r2SCAN+U run on Y₂MnCrO₆ (space group P2₁/c) finished: largest spin moment within a sphere = 3.29 μB, best other order less best altermagnet = -1.6 meV per magnetic atom
r2SCAN and HSE06 run on Ca₂V₂O₇(O₂) (space group C2/c) finished: strongest infrared line = 757 cm-1, strongest infrared line's intensity = 3100 km/mol, total infrared intensity = 9125 km/mol, highest polar longitudinal frequency = 1603 cm-1
r2SCAN run on Co₅Cu (space group Amm2) finished: largest atomic moment = 1.93 μB, magnetisation = 1.61 T, size of the spin polarisation at Fermi level = 61 %, lead of parallel spins over the best other order = 68 meV per magnetic atom
r2SCAN run on Ti₃Sb (space group Pmmn) finished: net magnetic moment = 0.0 μB/atom
r2SCAN run on CdGaBO₄ (space group I4̄) finished: volume = 12 Å³/atom
r2SCAN run on Tm2S3 (space group R-3c), at 600 K finished: frequency below which heat is carried in 100 nm grains (50%) = 50 cm-1, frequency below which heat is carried in 100 nm grains (90%) = 122 cm-1
r2SCAN run on NaScP₂S₆ (space group Fdd2) finished: depth of the self-trapped hole's level = 0.64 eV, hole self-trapping energy = 0.23 eV
PBEsol+DMFT at 600 K run on Ge2VO6 (space group C2/c) finished: magnetic ions' share of the states at the poorer edge of the gap by DMFT, taken as 0 if there is no gap or a wide band sets it = 79 %
r2SCAN run on Zr₈ON₂ (space group C2/m) finished: volume = 18 Å³/atom
r2SCAN+rVV10 run on ZnC₂S₂O₆F₆ (zinc triflate) (space group R3̄) finished: elastic constant (C11) = 44.1 GPa, elastic constant (C12) = 4.7 GPa, elastic constant (C13) = 10.2 GPa, elastic constant (C33) = 45.1 GPa, elastic constant (C44) = 8.9 GPa, elastic constant (C14) = 0.2 GPa
PBEsol run on chalcopyrite zinc tin phosphide (space group I4̄2d) (remark: without LO-TO splitting) finished: highest zone-center phonon frequency = 350 cm-1
r2SCAN+rVV10 run on C₂₆H₂₂N₂O₁₀S₂ (space group P1̄) finished: energy above hull = 207 meV/atom, cohesive energy = 5.11 eV/atom, density = 1.65 g/cm³